## Sc8Se in P-62m
r²SCAN results
CIELAB lightness: 79
colour parameter a*: -4
CIE 1976 b* coordinate: 6
C* value in CIELAB color space: 8

## Mg3STe2 in Imm2
vdW-DF2 results
B0: 37 GPa

## Ta3Nb3Pt2 in R-3, 2 + 2 superlattice
r²SCAN results
average DOS within approximately ±0.4 eV of the Fermi level: 0.987 states/eV per atom

## BaB2Se4 in Cc, at 300 K
r2SCAN+rVV10 results
lattice thermal conductivity along the a axis within a single 100 nm grain: 0.63 W/(m K)
b-axis lattice thermal conductivity of a single 100 nm grain: 0.49 W/(m K)
lattice thermal conductivity κL of an individual 100 nm crystallite along the c axis: 1.2 W/(m K)

## BaYSe2F in P4/mmm, conduction electrons
HSE06 with spin–orbit coupling results
thermoelectric power at 600 K and a carrier density of 1e+18 cm⁻³: -483 μV K⁻¹
thermoelectric power at 600 K and a carrier density of 1e+19 cm⁻³: -288 μV K⁻¹
thermoelectric power at 600 K and a carrier density of 1e+20 cm⁻³: -120 μV K⁻¹

## Pt2AuZn3 in P4/mmm
GGA-PBEsol results
average volume per atom: 14.4 Å³/atom

## CoPt(101)/Y2SiO5(11-1)
r2SCAN+rVV10 with HSE06 band edges results
remark: this method failed a lab check: a barrier's change between two metals on one substrate
barrier height ΦBn: 3.22 eV
barrier height ΦBp: 3.34 eV

## sodium tetrasulfide in I-42d, for T = 300 K
r²SCAN results
phonon frequency below which 50% of the heat is carried: 31 cm⁻¹
phonon frequency below which 90% of the heat is carried: 98 cm⁻¹

## Ba2PdZrO6 in Fm-3m, at 600 K
r²SCAN results
phonon thermal conductivity: 4.3 W/(m K)
lattice thermal conductivity κ_pure of isotopically pure material: 4.3 W/(m K)
lattice thermal conductivity including grain-boundary scattering (100 nm grains): 3.3 W/(m K)
phonon thermal diffusivity Dph: 1.5 mm²/s
CV: 2.84 MJ/(m³ K)
anharmonic linewidth/frequency (heat-capacity-weighted, %): 3.8

## CuAuNb2S4 in P-3m1
r²SCAN results
effective mass of conduction electrons within the a–b plane: 0.36 m₀
effective electron mass in the c direction: 0.22 m₀

## YBiO4 in P2/c, Mg on Y's site
r2SCAN with HSE06 band edges results
remark: further charges may be stable
(+2/+3) CTL above the VBM: 1.05 eV
(+2/+3) CTL below the CBM: 1.11 eV
(−1/+2) CTL above the VBM: 1.11 eV
(−1/+2) CTL below the CBM: 1.05 eV

## Y2Si2O7 in P21/m, F on O's site, site 4f at 0.33 0.08 0.59, in the growth that favours it most
r2SCAN with HSE06 band edges results
remark: further charges may be stable
defect formation energy of the +1 charge state for EF at the valence band edge: -3.01 eV
defect formation energy of the 0 charge state for EF at the valence band edge: 2.71 eV
defect formation energy of the -1 charge state for EF at the valence band edge: 7.18 eV